Computed values

crystal  symmetry  theory  cell volume V [Å³]  number of atoms in the cell  volume per atom [Å³]
HfTaNb$_{2}$P$_{3}$S  P3m1  r2SCAN  130.3  8  16.29